{"formula": "CaMnI4", "sg": "C2/m", "xc": "r²SCAN+rVV10", "bulk elastic modulus [GPa]": 16}
{"formula": "InGa4Sb5", "sg": "Cm", "xc": "MACE-MPA-0 (machine-learned potential)", "bulk elastic modulus [GPa]": 47}
{"formula": "Dy4Sb3", "sg": "No. 220", "xc": "r2SCAN", "bulk elastic modulus [GPa]": 73}
{"formula": "KNaLaTaO5", "sg": "No. 129", "xc": "r2SCAN", "bulk elastic modulus [GPa]": 80}